- Ru$_2$Rh$_3$ (C2/m): DFT-r2SCAN unit-cell volume 136.3 Å³, number of atoms in the cell 10
- Co$_3$Al$_2$Se$_6$ (R3): DFT-PBEsol unit-cell volume (hexagonal axes) 691.9 Å³, number of atoms in the cell 33, volume per atom 20.97 Å³
- LaMg2Cu9 (P63/mmc): DFT-r2SCAN unit-cell volume 353.5 Å³, number of formula units Z 2, volume per atom 14.73 Å³
- In$_2$TeSe (P$\bar{6}$m2): rev-vdW-DF2 unit-cell volume 530.5 Å³, number of formula units Z 4
- HfSnPt$_2$Se$_8$ (P2/m): optB88-vdW unit-cell volume 292.5 Å³, number of atoms in the cell 12, volume per atom 24.38 Å³
- HfNiGe (F$\bar{4}$3m): r2SCAN+rVV10 unit-cell volume 195.2 Å³, number of formula units Z 4, volume per atom 16.27 Å³
- Sb$_2$Ga$_2$O$_4$SeS (I4mm): DFT-PBEsol unit-cell volume 316.9 Å³, number of atoms in the cell 20
- CdMnInBr$_5$ (C2/c): r2SCAN+U+rVV10 unit-cell volume (32 atoms) 1016 Å³
- VFe$_4$Ga (Cmmm): DFT-r2SCAN unit-cell volume 147.8 Å³, number of formula units Z 2
- Ge$_3$Si$_3$AsN$_7$ (P31c): DFT-HSE06 unit-cell volume (28 atoms) 332.9 Å³
- otavite (CdCO$_3$): DFT-PBEsol unit-cell volume (hexagonal axes, Z = 6) 344.7 Å³
- Sc5Si3 (P63/mcm): BLYP unit-cell volume 325.4 Å³, number of formula units Z 2
- Ag: SCC-DFTB (tight binding) unit-cell volume (4 atoms) 77.04 Å³
- InSnS (R$\bar{3}$m): r2SCAN+D3(BJ) unit-cell volume (hexagonal axes) 525.3 Å³, number of formula units Z 6
- Mg2CoZn2Cu (C2/m): PET-OMat-S (machine-learned potential) unit-cell volume 178.9 Å³, number of atoms in the cell 12
- CdTi$_2$Mo (P4/mmm): PET-OMat-S (machine-learned potential) unit-cell volume (Z = 1) 70.33 Å³
- ordered Sr$_{0.5}$Ca$_{0.5}$Zr$_{0.5}$Ti$_{0.5}$O$_3$ (I$\bar{4}$): DFT-PBE unit-cell volume (20 atoms) 255.5 Å³, volume per atom 12.77 Å³
- Li$_2$MgCdHfO$_5$ (C2): DFT-r2SCAN unit-cell volume (Z = 4) 424.0 Å³
- V2MoN3 (R32): DFT-r2SCAN unit-cell volume (hexagonal axes) 163.2 Å³, number of formula units Z 3, volume per atom 9.068 Å³
- Ir$_2$CoCuAl$_4$ (C222): DFT-HSE06 unit-cell volume 214.1 Å³, number of atoms in the cell 16, volume per atom 13.38 Å³
- Ti$_2$CAs (P6$_3$/mmc): DFT-r2SCAN unit-cell volume 106.1 Å³, number of atoms in the cell 8
- Hf$_4$Pd$_4$TlInSb$_2$ (I$\bar{4}$): DFT-PBEsol unit-cell volume (Z = 2) 496.8 Å³
- rock-salt LaSe (Fm-3m): WC unit-cell volume 218.0 Å³, number of formula units Z 4, volume per atom 27.25 Å³
- Tl$_2$CdCoF$_6$ (P4/mmm): r2SCAN+U unit-cell volume 155.9 Å³, number of formula units Z 1
- ScInGa$_2$N$_4$ (P1): DFT-PBEsol unit-cell volume 208.5 Å³, number of formula units Z 2
- K$_2$Cr$_2$S$_5$ (Fdd2): DFT-PBE unit-cell volume 2043 Å³, number of atoms in the cell 72, volume per atom 28.37 Å³
- CdCN2 (R-3m): DFT-r2SCAN unit-cell volume (hexagonal axes) 159.7 Å³, number of atoms in the cell 12
- Ti$_3$SiC$_2$ MAX phase: vdW-DF-cx unit-cell volume (Z = 2) 142.1 Å³
- Ba$_2$UHfO$_6$ (Fm$\bar{3}$m): DFT-r2SCAN unit-cell volume 643.2 Å³, number of formula units Z 4
- In2Ga2NAs3 (Pm): PET-MAD-S 1.6 (machine-learned potential) unit-cell volume 175.9 Å³, number of atoms in the cell 8
- MgYNi$_2$ (P6$_3$/mmc): MACE-MPA-0 (machine-learned potential) unit-cell volume (Z = 2) 139.5 Å³
- CaY$_2$Te$_4$ (P2/m): r2SCAN+rVV10 unit-cell volume (Z = 1) 240.0 Å³